Computed values

Formula & Symmetry & Theory & First-neighbor distance r(Te–O) [Å] & First-neighbor distance r(K–O) [Å] \\
\hline
K2Te4O9 & P21/c & r2SCAN & 1.83 & 2.61 \\